A 2D slab of SnBeS2 [Cm, #8] (2 layers) was studied in PBE+D3(BJ), where its energy of cleavage equals 0.4 J/m2.
Within PBE+D3(BJ), a sheet of 3R-MoS2 [R3m] (2 layers) is found to have an energy of cleavage of 0.5 J/m2.
Within SevenNet-l3i5+D3(BJ) (machine-learned potential), a 2D slab of γ-GaSe [R3m, #160] (1 layer) is found to have an energy of cleavage of 0.3 J/m2.
Within LDA, a sheet of PbO [P4/nmm] (1 layer) is found to have an energy of cleavage of 0.3 J/m2.